With r2SCAN50, we obtain for CoLa2O12PbSrTe2 [R3] a net magnetic moment μ of 0.16 μB per atom.
Calculations on Cd2Ga2KRb4Se8Tl [P21] with r2SCAN meta-GGA yield a net magnetic moment μ of 0.00 μB per atom.
Calculations on In2O5P [C2/m] with r2SCAN meta-GGA yield a net magnetic moment μ of 0.00 μB per atom.
Calculations on MnSb2Sr [P4/nmm] with r2SCAN+rVV10 yield a net magnetic moment μ of 0.00 μB per atom.